Na2Ga2SeTe3 (C2)
functional: r2SCAN
conventional cell volume: 508.7 Å³
number of formula units Z: 2
volume per atom: 31.79 Å³

double perovskite Ba2CoMoO6
functional: SevenNet-0 (machine-learned potential)
remark: not the ground state
conventional cell volume (40 atoms): 553.9 Å³

boron monoselenide (R-3m)
functional: r2SCAN+rVV10
conventional cell volume (hexagonal axes, 12 atoms): 194.9 Å³

Hf2ZrLiN (P4/mmm)
functional: HISS
conventional cell volume (Z = 1): 86.80 Å³